Computed values

## BiSc4Te3 in Cmmm, orthorhombic
r²SCAN+rVV10 results
computed energy band gap: 0.0 eV

## Pt2CoAl3 in P4/mmm, +1.5% uniaxial strain along [110]
HISS results
computed energy band gap: 0.0 eV